* Ag2CdVTe4 (silver cadmium vanadium telluride) [I-42m, tetragonal], -0.5% uniaxial strain along [001]: SevenNet-0 (machine-learned potential) volume per atom 32.7 A^3/atom
* intermetallic LaAlBi2 [P6/mmm, hexagonal]: r2SCAN+rVV10 volume per atom 29.6 A^3/atom